Computed values

Q: What does HISS give for NaBHfO4 (I-4, No. 82) (with the lattice vectors of NaBTiO4)?
A: The lowest zone-center optical phonon frequency (negative if imaginary) is 111.7 cm⁻¹.

Task: estimate the HSE result for Pb2HfOS3 (Immm).
Answer: lowest zone-center optical phonon frequency (negative if imaginary) -122.0 cm⁻¹

Task: estimate the SevenNet-0 (machine-learned potential) result for Ti3S (P6322) (remark: doubtful: it relaxed to a cell whose proportions differ from the given one's by over 8%).
Answer: lowest zone-center optical phonon frequency (negative if imaginary) -32.27 cm⁻¹

Task: estimate the PET-OMat-S (machine-learned potential) result for Ta5Pt (Cmmm, No. 65) (with the lattice vectors of V5Pt).
Answer: lowest zone-center optical phonon frequency (negative if imaginary) 124.8 cm⁻¹